First-principles data

## Cu4TiS4 (space group I-42m)
r2SCAN + spin-orbit coupling results
Seebeck coefficient at zero doping and T = 900 K: -207 μV/K

## PrAsS (space group Pnma)
hybrid DFT (HSE06) results
c-axis Seebeck coefficient αc (undoped, T = 300 K): 35 μV/K
c-axis Seebeck coefficient αc (undoped, T = 600 K): 40 μV/K
c-axis Seebeck coefficient αc (undoped, T = 900 K): 29 μV/K

## Tl2HgGeTe4 (space group I-42m)
r2SCAN + spin-orbit coupling results
remark: The undoped crystal's own electrons and holes change the coefficient by 10 μV/K or more up to 10¹⁹ per cm³ at 300 K, up to 10²⁰ at 600 K and up to 10²⁰ at 900 K, and the second set's often at heavier doping and lower temperature too. Those values, of which some even have their sign reversed, hang on the gap, and on giving electrons and holes the same relaxation time. r2SCAN usually makes a gap too narrow. HSE06 gives these bands a gap of 0.32 eV
undoped a-axis Seebeck coefficient at 300 K: -108 μV/K
undoped a-axis Seebeck coefficient at 600 K: -96 μV/K
undoped a-axis Seebeck coefficient at 900 K: -102 μV/K
c-axis Seebeck coefficient αc (undoped, T = 300 K): -300 μV/K
c-axis Seebeck coefficient αc (undoped, T = 600 K): -225 μV/K
c-axis Seebeck coefficient αc (undoped, T = 900 K): -188 μV/K

## rock salt germanium selenide
HSE06 + spin-orbit coupling results
Seebeck coefficient at zero doping and T = 300 K: 146 μV/K
Seebeck coefficient at zero doping and T = 600 K: 87 μV/K
Seebeck coefficient at zero doping and T = 900 K: 59 μV/K

## Ga2SnTe (space group I-42d)
HSE06 + spin-orbit coupling results
undoped a-axis Seebeck coefficient at 300 K: -736 μV/K
undoped a-axis Seebeck coefficient at 600 K: -369 μV/K
undoped a-axis Seebeck coefficient at 900 K: -278 μV/K
c-axis Seebeck coefficient αc (undoped, T = 300 K): -747 μV/K
c-axis Seebeck coefficient αc (undoped, T = 600 K): -371 μV/K
c-axis Seebeck coefficient αc (undoped, T = 900 K): -279 μV/K

## Ba3Hf2S7 (space group I4/mmm)
r2SCAN + spin-orbit coupling results
remark: The undoped crystal's own electrons and holes change the coefficient by 10 μV/K or more up to 10¹⁸ per cm³ at 900 K, and the second set's often at heavier doping and lower temperature too. Those values hang on the gap, and on giving electrons and holes the same relaxation time. r2SCAN usually makes a gap too narrow. HSE06 gives these bands a gap of 1.49 eV
Seebeck coefficient at zero doping and T = 600 K: -673 μV/K
Seebeck coefficient at zero doping and T = 900 K: -474 μV/K

## CuInSeS (space group Cc)
r2SCAN + spin-orbit coupling results
remark: The undoped crystal's own electrons and holes change the coefficient by 10 μV/K or more up to 10¹⁸ per cm³ at 300 K, up to 10¹⁹ at 600 K and up to 10²⁰ at 900 K, and the second set's often at heavier doping and lower temperature too. Those values, of which some even have their sign reversed, hang on the gap, and on giving electrons and holes the same relaxation time. r2SCAN usually makes a gap too narrow. HSE06 gives these bands a gap of 1.00 eV
Seebeck coeff. (intrinsic, 3rd most conductive direction, 300 K): -337 μV/K
Seebeck coeff. (intrinsic, 3rd most conductive direction, 600 K): -151 μV/K
Seebeck coeff. (intrinsic, 3rd most conductive direction, 900 K): -97 μV/K

## SrCaGaGeN (space group P2_1/m)
HSE06 + spin-orbit coupling results
Seebeck coeff. (intrinsic, 3rd most conductive direction, 300 K): 105 μV/K
Seebeck coeff. (intrinsic, 3rd most conductive direction, 600 K): -31 μV/K
Seebeck coeff. (intrinsic, 3rd most conductive direction, 900 K): -76 μV/K

## Hg2CdTe2S (space group Cmc21)
r2SCAN + spin-orbit coupling results
remark: The undoped crystal's own electrons and holes change the coefficient by 10 μV/K or more up to 10¹⁸ per cm³ at 300 K, up to 10¹⁹ at 600 K and up to 10²⁰ at 900 K, and the second set's often at heavier doping and lower temperature too. Those values, of which some even have their sign reversed, hang on the gap, and on giving electrons and holes the same relaxation time. r2SCAN usually makes a gap too narrow. HSE06 gives these bands a gap of 0.47 eV
c-axis Seebeck coefficient αc (undoped, T = 300 K): -159 μV/K
c-axis Seebeck coefficient αc (undoped, T = 600 K): -118 μV/K
c-axis Seebeck coefficient αc (undoped, T = 900 K): -103 μV/K

## ordered MoSe0.5S1.5 (space group P3m1)
r2SCAN + spin-orbit coupling results
remark: The undoped crystal's own electrons and holes change the coefficient by 10 μV/K or more up to 10¹⁹ per cm³ at 900 K, and the second set's often at heavier doping and lower temperature too. Those values hang on the gap, and on giving electrons and holes the same relaxation time. r2SCAN usually makes a gap too narrow. HSE06 gives these bands a gap of 1.16 eV
Seebeck coefficient at zero doping and T = 600 K: -135 μV/K
Seebeck coefficient at zero doping and T = 900 K: -102 μV/K

## TiTeSe4 (space group Imma)
r2SCAN + spin-orbit coupling results
remark: The undoped crystal's own electrons and holes change the coefficient by 10 μV/K or more up to 10¹⁸ per cm³ at 300 K, up to 10¹⁹ at 600 K and up to 10²⁰ at 900 K, and the second set's often at heavier doping and lower temperature too. Those values hang on the gap, and on giving electrons and holes the same relaxation time. r2SCAN usually makes a gap too narrow. HSE06 gives these bands a gap of 0.45 eV
Seebeck coefficient at zero doping and T = 300 K: 142 μV/K
Seebeck coefficient at zero doping and T = 600 K: 90 μV/K
Seebeck coefficient at zero doping and T = 900 K: 96 μV/K

## LiSr2Si3 (space group Fddd)
r2SCAN + spin-orbit coupling results
remark: The undoped crystal's own electrons and holes change the coefficient by 10 μV/K or more up to 10²⁰ per cm³ at 300 K, up to 10²⁰ at 600 K and up to 10²¹ at 900 K, and the second set's often at heavier doping and lower temperature too. Those values, of which some even have their sign reversed, hang on the gap, and on giving electrons and holes the same relaxation time. r2SCAN usually makes a gap too narrow. HSE06 gives these bands no gap
Seebeck coefficient at zero doping and T = 300 K: 23 μV/K
Seebeck coefficient at zero doping and T = 600 K: -21 μV/K
Seebeck coefficient at zero doping and T = 900 K: -46 μV/K

## Bi2Sn4Se7 (space group C2/m)
HSE06 + spin-orbit coupling results
Seebeck coeff. (intrinsic, 3rd most conductive direction, 300 K): 40 μV/K
Seebeck coeff. (intrinsic, 3rd most conductive direction, 600 K): 38 μV/K
Seebeck coeff. (intrinsic, 3rd most conductive direction, 900 K): 40 μV/K

## hafnium trisulfide (space group Cmcm)
HSE06 + spin-orbit coupling results
Seebeck coefficient at zero doping and T = 900 K: -455 μV/K

## CuCoSnS4 (space group Imma)
r2SCAN + spin-orbit coupling results
remark: The undoped crystal's own electrons and holes change the coefficient by 10 μV/K or more up to 10¹⁹ per cm³ at 600 K and up to 10²⁰ at 900 K, and the second set's often at heavier doping and lower temperature too. Those values, of which some even have their sign reversed, hang on the gap, and on giving electrons and holes the same relaxation time. r2SCAN usually makes a gap too narrow
undoped a-axis Seebeck coefficient at 300 K: -425 μV/K
undoped a-axis Seebeck coefficient at 600 K: -254 μV/K
undoped a-axis Seebeck coefficient at 900 K: -193 μV/K
intrinsic Sbb(300 K): -490 μV/K
intrinsic Sbb(600 K): -278 μV/K
intrinsic Sbb(900 K): -215 μV/K

## β-BaZn2As2
r2SCAN + spin-orbit coupling results
remark: The undoped crystal's own electrons and holes change the coefficient by 10 μV/K or more up to 10¹⁹ per cm³ at 300 K, up to 10²⁰ at 600 K and up to 10²⁰ at 900 K, and the second set's often at heavier doping and lower temperature too. Those values, of which some even have their sign reversed, hang on the overlap, and on giving electrons and holes the same relaxation time. r2SCAN can close a real gap. HSE06 gives these bands a gap of 0.27 eV
Seebeck coefficient at zero doping and T = 300 K: -16 μV/K
Seebeck coefficient at zero doping and T = 600 K: -31 μV/K
Seebeck coefficient at zero doping and T = 900 K: -36 μV/K

## KPd2O3 (space group R-3m)
HSE06 + spin-orbit coupling results
Seebeck coefficient at zero doping and T = 900 K: 230 μV/K

## SrYCuSe2S (space group Cmcm)
HSE06 + spin-orbit coupling results
undoped a-axis Seebeck coefficient at 900 K: -502 μV/K
intrinsic Sbb(900 K): -270 μV/K
c-axis Seebeck coefficient αc (undoped, T = 900 K): -290 μV/K

## BaAu2GeTe4 (space group I222)
r2SCAN + spin-orbit coupling results
remark: The undoped crystal's own electrons and holes change the coefficient by 10 μV/K or more up to 10¹⁹ per cm³ at 300 K, up to 10²⁰ at 600 K and up to 10²⁰ at 900 K, and the second set's often at heavier doping and lower temperature too. Those values hang on the overlap, and on giving electrons and holes the same relaxation time. r2SCAN can close a real gap. HSE06 gives these bands a gap of 0.11 eV
undoped a-axis Seebeck coefficient at 300 K: -29 μV/K
undoped a-axis Seebeck coefficient at 600 K: -60 μV/K
undoped a-axis Seebeck coefficient at 900 K: -66 μV/K
intrinsic Sbb(300 K): 41 μV/K
intrinsic Sbb(600 K): 66 μV/K
intrinsic Sbb(900 K): 67 μV/K

## K3BaCu7S6 (space group C2/m)
r2SCAN + spin-orbit coupling results
remark: The undoped crystal's own electrons and holes change the coefficient by 10 μV/K or more up to 10¹⁸ per cm³ at 300 K, up to 10¹⁹ at 600 K and up to 10²⁰ at 900 K, and the second set's often at heavier doping and lower temperature too. Those values, of which some even have their sign reversed, hang on the gap, and on giving electrons and holes the same relaxation time. r2SCAN usually makes a gap too narrow. HSE06 gives these bands a gap of 1.12 eV
Seebeck coefficient at zero doping and T = 300 K: -222 μV/K
Seebeck coefficient at zero doping and T = 600 K: -134 μV/K
Seebeck coefficient at zero doping and T = 900 K: -106 μV/K

## CuAl2AsSe2 (space group I-4m2)
HSE06 + spin-orbit coupling results
undoped a-axis Seebeck coefficient at 900 K: -582 μV/K
c-axis Seebeck coefficient αc (undoped, T = 900 K): -330 μV/K

## La3Au3Sb4 (space group I-43d)
HSE06 + spin-orbit coupling results
Seebeck coefficient at zero doping and T = 600 K: -378 μV/K
Seebeck coefficient at zero doping and T = 900 K: -298 μV/K

## ordered PtSe0.5S0.5 (space group P-4m2)
r2SCAN + spin-orbit coupling results
remark: The undoped crystal's own electrons and holes change the coefficient by 10 μV/K or more up to 10¹⁹ per cm³ at 600 K and up to 10²⁰ at 900 K, and the second set's often at heavier doping and lower temperature too. Those values hang on the gap, and on giving electrons and holes the same relaxation time. r2SCAN usually makes a gap too narrow. HSE06 gives these bands a gap of 1.38 eV
undoped a-axis Seebeck coefficient at 300 K: 288 μV/K
undoped a-axis Seebeck coefficient at 600 K: 116 μV/K
undoped a-axis Seebeck coefficient at 900 K: 58 μV/K
c-axis Seebeck coefficient αc (undoped, T = 300 K): -582 μV/K
c-axis Seebeck coefficient αc (undoped, T = 600 K): -183 μV/K
c-axis Seebeck coefficient αc (undoped, T = 900 K): -129 μV/K

## RhSbAs (space group P21/c)
r2SCAN + spin-orbit coupling results
remark: The undoped crystal's own electrons and holes change the coefficient by 10 μV/K or more up to 10¹⁹ per cm³ at 600 K and up to 10²⁰ at 900 K, and the second set's often at heavier doping and lower temperature too. Those values hang on the gap, and on giving electrons and holes the same relaxation time. r2SCAN usually makes a gap too narrow. HSE06 gives these bands a gap of 0.59 eV
S (undoped, highest-σ direction, 300 K): 129 μV/K
S (undoped, highest-σ direction, 600 K): 77 μV/K
S (undoped, highest-σ direction, 900 K): 68 μV/K
intrinsic Seebeck coefficient along the second most conductive axis at 300 K: -45 μV/K
intrinsic Seebeck coefficient along the second most conductive axis at 600 K: 46 μV/K
intrinsic Seebeck coefficient along the second most conductive axis at 900 K: 59 μV/K

## Mg3Zr2TiN6 (space group C2/m)
HSE06 + spin-orbit coupling results
Seebeck coefficient at zero doping and T = 900 K: -364 μV/K

## MgPtAu2O4 (space group P2/m)
r2SCAN + spin-orbit coupling results
remark: The undoped crystal's own electrons and holes change the coefficient by 10 μV/K or more up to 10¹⁹ per cm³ at 300 K, up to 10¹⁹ at 600 K and up to 10²⁰ at 900 K, and the second set's often at heavier doping and lower temperature too. Those values hang on the gap, and on giving electrons and holes the same relaxation time. r2SCAN usually makes a gap too narrow. HSE06 gives these bands a gap of 0.75 eV
Seebeck coefficient at zero doping and T = 300 K: 64 μV/K
Seebeck coefficient at zero doping and T = 600 K: 32 μV/K
Seebeck coefficient at zero doping and T = 900 K: 15 μV/K

## defect chalcopyrite mercury indium selenide
r2SCAN + spin-orbit coupling results
remark: The undoped crystal's own electrons and holes change the coefficient by 10 μV/K or more up to 10¹⁸ per cm³ at 900 K, and the second set's often at heavier doping and lower temperature too. Those values hang on the gap, and on giving electrons and holes the same relaxation time. r2SCAN usually makes a gap too narrow. HSE06 gives these bands a gap of 1.33 eV
undoped a-axis Seebeck coefficient at 600 K: -592 μV/K
undoped a-axis Seebeck coefficient at 900 K: -402 μV/K
c-axis Seebeck coefficient αc (undoped, T = 600 K): -569 μV/K
c-axis Seebeck coefficient αc (undoped, T = 900 K): -365 μV/K

## TiIrZnAl (space group F-43m)
HSE06 + spin-orbit coupling results
Seebeck coefficient at zero doping and T = 600 K: 167 μV/K
Seebeck coefficient at zero doping and T = 900 K: 118 μV/K

## BaAg2ZrS4 (space group I222)
r2SCAN + spin-orbit coupling results
Seebeck coefficient at zero doping and T = 600 K: 335 μV/K
Seebeck coefficient at zero doping and T = 900 K: 302 μV/K

## BaAg2GeSeS3 (space group P1)
HSE06 + spin-orbit coupling results
Seebeck coefficient at zero doping and T = 900 K: -141 μV/K

## CaPt3O6 (space group Cmmm)
r2SCAN + spin-orbit coupling results
remark: The undoped crystal's own electrons and holes change the coefficient by 10 μV/K or more up to 10¹⁸ per cm³ at 300 K, up to 10²⁰ at 600 K and up to 10²⁰ at 900 K, and the second set's often at heavier doping and lower temperature too. Those values hang on the gap, and on giving electrons and holes the same relaxation time. r2SCAN usually makes a gap too narrow. HSE06 gives these bands a gap of 1.02 eV
Seebeck coefficient at zero doping and T = 300 K: 343 μV/K
Seebeck coefficient at zero doping and T = 600 K: 208 μV/K
Seebeck coefficient at zero doping and T = 900 K: 150 μV/K

## Ag2GeTeS2 (space group Imm2)
r2SCAN + spin-orbit coupling results
remark: The undoped crystal's own electrons and holes change the coefficient by 10 μV/K or more up to 10¹⁸ per cm³ at 600 K and up to 10¹⁹ at 900 K, and the second set's often at heavier doping and lower temperature too. Those values, of which some even have their sign reversed, hang on the gap, and on giving electrons and holes the same relaxation time. r2SCAN usually makes a gap too narrow. HSE06 gives these bands a gap of 0.97 eV
Seebeck coefficient at zero doping and T = 300 K: -296 μV/K
Seebeck coefficient at zero doping and T = 600 K: -211 μV/K
Seebeck coefficient at zero doping and T = 900 K: -187 μV/K